When In₂CuO₄ (P4/ncc) is calculated with PBEsol (remark: not the ground state), the net moment is 0.97 μB/formula unit.
When Ti3B3N (Cmcm) is calculated with r2SCAN, the net moment is 0.00 μB/formula unit.
When W₂ReTcB₂ (Cm) is calculated with r2SCAN, the net moment is 0.00 μB/formula unit.
We ran r2SCAN on Hf₃HgB₅ (P-3m1) and found that its net moment is 0.00 μB/formula unit.
We ran r²SCAN+U on K5NiGe2O8 (P-1) (remark: the magnetic order is undecided) and found that its net moment is 1.00 μB/formula unit.
We ran LDA+SOC on CrNi₅ (Cmmm) and found that its net moment is 0.87 μB/formula unit.
When BaEu₃O₄ (Pm-3m) is calculated with r2SCAN (remark: another spin order may be lower), the net moment is 20.98 μB/formula unit.
We ran HSE06 on CsInHfF₆ (P3m1) and found that its net moment is 0.00 μB/formula unit.
We ran HSE12 on HfCoNiSi₂ (I-4m2) (remark: other calculations of this phase find no net moment) and found that its net moment is 1.68 μB/formula unit.
We ran r2SCAN on BaTe₄O₉ (C2/c) and found that its net moment is 0.00 μB/formula unit.
When Na₆Sr₁₈CdRu₅O₃₆ (P-3) is calculated with r2SCAN (remark: the magnetic order is undecided), the net moment is 12.00 μB/formula unit.
When MgPdBr₆ (R3) is calculated with r²SCAN+rVV10, the net moment is 0.00 μB/formula unit.